SrSn3 (P4mm) by r²SCAN => plasma frequency 3.20 eV, root-mean-square Fermi velocity 6.33 ×10⁵ m/s, interconnect figure of merit ρλ 34.5 ×10⁻¹⁶ Ω m², lowest Drude plasma frequency 2.19 eV, maximum plasma frequency 3.61 eV, best-axis ρλ 27.8 ×10⁻¹⁶ Ω m²
Ca2Cu4AuAs3 (P-4m2) by r²SCAN => plasma frequency 3.65 eV, root-mean-square Fermi velocity 5.46 ×10⁵ m/s, interconnect figure of merit ρλ 25.0 ×10⁻¹⁶ Ω m², lowest Drude plasma frequency 2.32 eV, maximum plasma frequency 4.15 eV, best-axis ρλ 20.8 ×10⁻¹⁶ Ω m²
MnGaCr4S8 (F-43m) by r²SCAN => plasma frequency 2.14 eV, root-mean-square Fermi velocity 3.06 ×10⁵ m/s, interconnect figure of merit ρλ 34.4 ×10⁻¹⁶ Ω m², degree of spin polarization of the current 38 %
Zr8In (I4/mmm) by r²SCAN => plasma frequency 2.80 eV, root-mean-square Fermi velocity 2.76 ×10⁵ m/s, interconnect figure of merit ρλ 18.5 ×10⁻¹⁶ Ω m², lowest Drude plasma frequency 2.65 eV, maximum plasma frequency 2.87 eV, best-axis ρλ 17.9 ×10⁻¹⁶ Ω m²
Mn8Co (I4/mmm) by r²SCAN => plasma frequency 3.47 eV, root-mean-square Fermi velocity 2.95 ×10⁵ m/s, interconnect figure of merit ρλ 13.4 ×10⁻¹⁶ Ω m², lowest Drude plasma frequency 3.16 eV, maximum plasma frequency 4.02 eV, best-axis ρλ 12.5 ×10⁻¹⁶ Ω m²
InTeS (Cmcm) by r2SCAN+rVV10 => plasma frequency 3.89 eV, root-mean-square Fermi velocity 10.1 ×10⁵ m/s, interconnect figure of merit ρλ 38.6 ×10⁻¹⁶ Ω m², lowest Drude plasma frequency 0.71 eV, maximum plasma frequency 6.31 eV, best-axis ρλ 17.2 ×10⁻¹⁶ Ω m²
Ti6C5O (C2/m) by r²SCAN => plasma frequency 4.55 eV, root-mean-square Fermi velocity 5.57 ×10⁵ m/s, interconnect figure of merit ρλ 13.6 ×10⁻¹⁶ Ω m², lowest Drude plasma frequency 4.43 eV, maximum plasma frequency 4.71 eV, best-axis ρλ 12.8 ×10⁻¹⁶ Ω m²
CoVS2 (Pnma) by r²SCAN => plasma frequency 1.66 eV, root-mean-square Fermi velocity 2.09 ×10⁵ m/s, interconnect figure of merit ρλ 40.0 ×10⁻¹⁶ Ω m², lowest Drude plasma frequency 0.62 eV, maximum plasma frequency 2.66 eV, best-axis ρλ 15.3 ×10⁻¹⁶ Ω m²
Mg5Ga4Sn (P4/mmm) by r²SCAN => plasma frequency 9.07 eV, root-mean-square Fermi velocity 13.3 ×10⁵ m/s, interconnect figure of merit ρλ 8.41 ×10⁻¹⁶ Ω m², lowest Drude plasma frequency 7.79 eV, maximum plasma frequency 9.65 eV, best-axis ρλ 7.69 ×10⁻¹⁶ Ω m²
LaCo2Zn (Pmma) by r²SCAN => plasma frequency 3.52 eV, root-mean-square Fermi velocity 4.46 ×10⁵ m/s, interconnect figure of merit ρλ 19.1 ×10⁻¹⁶ Ω m², lowest Drude plasma frequency 3.11 eV, maximum plasma frequency 3.79 eV, best-axis ρλ 17.0 ×10⁻¹⁶ Ω m²
Li2PaCoH8 (P2/m) by r²SCAN => plasma frequency 1.57 eV, root-mean-square Fermi velocity 2.00 ×10⁵ m/s, interconnect figure of merit ρλ 46.2 ×10⁻¹⁶ Ω m², lowest Drude plasma frequency 1.15 eV, maximum plasma frequency 2.16 eV, best-axis ρλ 28.6 ×10⁻¹⁶ Ω m²
MgCu4Ag (F-43m) by r²SCAN => plasma frequency 6.32 eV, root-mean-square Fermi velocity 8.34 ×10⁵ m/s, interconnect figure of merit ρλ 10.9 ×10⁻¹⁶ Ω m²
Y2Pd3CuGe4 (P-4m2) by r²SCAN => plasma frequency 5.25 eV, root-mean-square Fermi velocity 7.02 ×10⁵ m/s, interconnect figure of merit ρλ 13.1 ×10⁻¹⁶ Ω m², lowest Drude plasma frequency 4.76 eV, maximum plasma frequency 5.48 eV, best-axis ρλ 11.9 ×10⁻¹⁶ Ω m²
LuRhSn (P-62m) by r²SCAN => plasma frequency 3.57 eV, root-mean-square Fermi velocity 4.27 ×10⁵ m/s, interconnect figure of merit ρλ 18.3 ×10⁻¹⁶ Ω m², lowest Drude plasma frequency 3.22 eV, maximum plasma frequency 4.17 eV, best-axis ρλ 13.9 ×10⁻¹⁶ Ω m²
Sc2AlN (P6_3/mmc) by r²SCAN => plasma frequency 4.16 eV, root-mean-square Fermi velocity 4.42 ×10⁵ m/s, interconnect figure of merit ρλ 13.5 ×10⁻¹⁶ Ω m², lowest Drude plasma frequency 2.02 eV, maximum plasma frequency 4.89 eV, best-axis ρλ 9.90 ×10⁻¹⁶ Ω m²
BaAu2GaAl (I-4m2) by r²SCAN => plasma frequency 5.18 eV, root-mean-square Fermi velocity 6.53 ×10⁵ m/s, interconnect figure of merit ρλ 13.1 ×10⁻¹⁶ Ω m², lowest Drude plasma frequency 3.72 eV, maximum plasma frequency 5.77 eV, best-axis ρλ 10.6 ×10⁻¹⁶ Ω m²